{"formula": "calcium diiodide", "sg": "P-3m1, No. 164", "xc": "r²SCAN+rVV10", "unit cell volume (Z = 1) [Å³]": 121.1, "volume per atom [Å³]": 40.35}
{"formula": "calcium manganese arsenide CaMn2As2", "sg": "P-3m1, No. 164", "xc": "r2SCAN", "unit cell volume [Å³]": 107.7, "number of atoms in the cell": 5}
{"formula": "NaBO2", "sg": "I-42d", "xc": "PBEsol", "unit cell volume [Å³]": 135.4, "number of atoms in the cell": 16}
{"formula": "lanthanum lutetium aluminum oxide LaLuAl2O6", "sg": "P-3m1, No. 164", "xc": "PBE", "unit cell volume (Z = 1) [Å³]": 124.6}
{"formula": "intermetallic Ti6HfAl", "sg": "P-6m2, No. 187", "xc": "r2SCAN", "unit cell volume [Å³]": 141.7, "number of formula units Z": 1, "volume per atom [Å³]": 17.71}
{"formula": "barium lanthanum manganese oxide BaLa2MnO6", "sg": "Cmcm, No. 63", "xc": "r²SCAN+U", "unit cell volume [Å³]": 613.2, "number of atoms in the cell": 40}
{"formula": "NaLaHf2O6", "sg": "I-42m", "xc": "PBEsol", "unit cell volume (20 atoms) [Å³]": 261.3}
{"formula": "SrZn2TeO6", "sg": "R-3, No. 148", "xc": "r2SCAN", "unit cell volume (hexagonal axes) [Å³]": 413.1, "number of formula units Z": 3}
{"formula": "strontium platinum germanide Sr2Pt3Ge", "sg": "R-3m, No. 166", "xc": "r2SCAN", "unit cell volume (hexagonal axes) [Å³]": 359.6, "number of formula units Z": 3}
{"formula": "intermetallic TaRuCo", "sg": "P6_3/mmc, No. 194", "xc": "LDA", "unit cell volume [Å³]": 78.79, "number of atoms in the cell": 6}
{"formula": "manganese nickel oxide MnNiO2", "sg": "Fd-3m, No. 227", "xc": "PBE", "remark": "not the ground state", "unit cell volume [Å³]": 647.9, "number of formula units Z": 16}
{"formula": "intermetallic Sc2Fe", "sg": "P-1, No. 2", "xc": "r2SCAN", "unit cell volume (Z = 2) [Å³]": 119.0}
{"formula": "scandium silicide Sc5Si9", "sg": "Amm2, No. 38", "xc": "PBEsol", "unit cell volume (28 atoms) [Å³]": 460.6}
{"formula": "rubidium zinc gold telluride RbZnAuTe2", "sg": "Cmme, No. 67", "xc": "r2SCAN", "unit cell volume (Z = 4) [Å³]": 673.2, "volume per atom [Å³]": 33.66}
{"formula": "zinc mercury telluride Zn2Hg3Te5", "sg": "I-4m2, No. 119", "xc": "r2SCAN", "unit cell volume [Å³]": 651.3, "number of formula units Z": 2}
{"formula": "lutetium aluminum oxide LuAl3O6", "sg": "Pna2_1, No. 33", "xc": "r2SCAN", "unit cell volume [Å³]": 414.4, "number of formula units Z": 4}